First-principles data

## BaTeS3 (space group Pnma), conduction electrons
r2SCAN with spin–orbit coupling results
maximum power factor per unit relaxation time (PF/τ) at room temperature: 8.9 ×10¹⁰ W/(m K² s)
maximum power factor per unit relaxation time (PF/τ) at 600 K: 16 ×10¹⁰ W/(m K² s)
maximum power factor per unit relaxation time (PF/τ) at 900 K: 22 ×10¹⁰ W/(m K² s)